DFT results

According to r2SCAN, InPtAu2 in I-4m2 has a zz component of the In electric-field-gradient tensor in its principal axis system of -3.50 ×10²¹ V/m², an In-site field-gradient asymmetry parameter of 0.13, a magnitude of the In quadrupole coupling constant of 65.3 MHz and a frequency of the uppermost In NQR line of 10.9 MHz.